DFT results

LaSc$_{2}$Ge$_{4}$ (No. 71) by r2SCAN -> unscreened plasma energy of free electrons 2.32 eV, least unscreened plasma energy over polarisations 1.98 eV, lowest plasmon 14.74 eV, sunlight absorbed by an opaque piece 50 %, daylight through a 10 nm film 31 %, width of hyperbolic range 0.00 eV
Sc$_{8}$Ag$_{2}$Zn (No. 12) by r2SCAN -> unscreened plasma energy of free electrons 0.96 eV, least unscreened plasma energy over polarisations 0.76 eV, lowest plasmon 12.54 eV, plasmonic quality −ε1/ε2 at 633 nm 0.13, sunlight absorbed by an opaque piece 45 %, daylight through a 10 nm film 33 %
BaAg (Pm-3m) by r2SCAN -> unscreened plasma energy of free electrons 4.92 eV, lowest plasmon 6.65 eV, sunlight absorbed by an opaque piece 50 %, daylight through a 10 nm film 44 %, mean interband ε2 from 800 to 2500 nm 2.7
Sc$_{3}$InB$_{4}$ (No. 47) by r2SCAN -> unscreened plasma energy of free electrons 4.05 eV, least unscreened plasma energy over polarisations 3.44 eV, lowest plasmon 17.84 eV, sunlight absorbed by an opaque piece 51 %, daylight through a 10 nm film 32 %, width of hyperbolic range 0.00 eV